r2SCAN run on cubic ScNi4Ga [F-43m] finished: reflectance at a wavelength of 450 nm = 51 %, reflectance at a wavelength of 550 nm = 50 %, reflectance at a wavelength of 633 nm = 57 %, reflectance at a wavelength of 650 nm = 59 %
r2SCAN run on orthorhombic germanous oxide [P2_12_12_1] finished: bulk modulus B = 30 GPa
HSE06 run on rhombohedral In6ReO12 [R-3] finished: size of the largest magnetic moment inside any rhenium atomic sphere = 0.46 μB
r²SCAN shifted to the HSE06 gap run on monoclinic Na2ZrGeSe4 [P2/m] finished: static index of refraction (electronic only) = 3.09, high-frequency dielectric constant ε_∞ = 9.54, refractive index at a wavelength of 589 nm = 4.38, optical anisotropy Δn in the long-wavelength limit = 0.810, 589 nm birefringence = 2.935, threshold energy for direct absorption of 1 per micrometer = 1.57 eV
PBEsol run on tetragonal ScPbO2Cl [I4mm] finished: direction-averaged hole mass m_h (harmonic mean) = 1.325 m_e
HSE06 run on NiCoP4O12 [C2/c] finished: high-frequency dielectric constant ε_∞ = 2.69, optical index n = 1.64, Δn = 0.021, below-gap reflectance = 0.059, electronic polarizability = 18.2 Å³ per formula unit
r2SCAN run on cubic PtAg3 (110) [Pm-3m], terminated by half a layer of PtAg, with 2 Ag beneath finished: work function φ = 4.6 eV
HSE06 run on amorphous HfAl2O5, S on Al's site (remark: this method missed its lab check; a learned potential made the glass; only 2 of 6 sites gave a value) finished: std. dev. over sites, vertical level vs. VBM, +1 → +2 = 0.19 eV
r²SCAN+rVV10 run on Cr (110) on top of CaF2 (110) finished: equilibrium interface separation d_eq = 1.86 Å
r²SCAN+D3(BJ)-ATM run on trigonal InGaSeTe [P3m1], nanosheet, 1 layer finished: cleaving energy = 0.2 J/m²
r²SCAN+rVV10 run on orthorhombic Swarts reagent [Pnma] finished: phonon free energy at 50 K = 44 meV per atom, phonon free energy at 100 K = 40 meV per atom, phonon free energy at 200 K = 22 meV per atom, phonon free energy at 298 K = -5 meV per atom, phonon free energy at 600 K = -127 meV per atom, phonon free energy at 1000 K = -347 meV per atom
rVV10 run on hexagonal manganese diselenide [P6_3/mmc] (remark: not the ground state; doubtful: it relaxed to a cell whose proportions differ from the given one's by over 8%) finished: near-Fermi-level density of states (DOS, window half-width ≈ 0.2 eV) = 0.741 states/eV per atom, spin polarization near the Fermi level = 43.84 %, maximum local spin moment = 1.413 μB [observed: MnSe2 (cubic, Pa-3): ordered moment = 5 μB (for Mn, 4.2 K)]
HSE06 run on rhombohedral InGa4P2As3 [R3m], at 2 GPa finished: lowest zone-centre optic mode frequency (negative when imaginary) = 43.76 cm⁻¹
r2SCAN run on ζ-Fe2N-type tungsten hemicarbide finished: ρ × λ (worst axis) = 14.6 ×10⁻¹⁶ Ω m²
r²SCAN+rVV10 run on orthorhombic Ag2CuBrCl2 [Cmc2_1] finished: conduction-band effective mass = 0.47 m_e
rVV10 run on triclinic C12H12Cl4N2Ni [P-1], on the lattice of C12H12Cl4N2Pd finished: conduction-band effective mass = 1.01 m_e
r2SCAN run on monoclinic zinc pyroarsenate [C2/c] finished: hole effective mass along the b axis = 1.1 m_e, hole effective mass at 4° from [10−1] = 1.7 m_e, effective hole mass along a direction tilted 28° from the normal to the a–b plane = 20 m_e
r²SCAN+D3 run on non-crystalline As33Si19Te48 (remark: a learned potential made the glass) finished: ΔE_form = 0.065 eV/atom
r²SCAN+rVV10 run on non-crystalline As25Ge40S35 (remark: a learned potential made the glass; this method failed its lab check; its conductivities tend to be low) finished: Allen-Feldman thermal conductivity at 100 K = 0.206 W m-1 K-1, Allen-Feldman thermal conductivity at 150 K = 0.227 W m-1 K-1, Allen-Feldman thermal conductivity at 200 K = 0.236 W m-1 K-1, Allen-Feldman thermal conductivity at 250 K = 0.240 W m-1 K-1, Allen-Feldman thermal conductivity at 400 K = 0.246 W m-1 K-1, Allen-Feldman thermal conductivity at 500 K = 0.248 W m-1 K-1
r2SCAN run on monoclinic InGa2AlSb2As2 [Cm] (remark: without LO-TO splitting) finished: top zone-centre optical mode = 336 cm⁻¹
r2SCAN run on trigonal RaIr2O6 [P-31m] finished: conduction-band effective mass = 0.99 m_e
r2SCAN run on monoclinic KHf2Zr4As3Te6 [C2/m] finished: average volume per atom = 30 Å³ per atom
HSE06 run on SnSi2Ge3 [P3m1] (remark: doubtful: it includes the strain energy of another functional's geometry) finished: formation energy from the elements = 0.1 eV/atom
r²SCAN+rVV10 run on trigonal Sr2AgAuBi2 [P3m1] finished: real part of the relative permittivity at 633 nm = 30, imaginary permittivity ε″ at 633 nm = 17